Calculations on Br(i) in ordered Hf0.25Ti0.75N (space group Pm-3m) with r2SCAN yield a volume change on inserting one Br atom of 29.1 Å3 and a Br-induced change in net cell magnetic moment (one atom added) of 0.00 Bohr magnetons.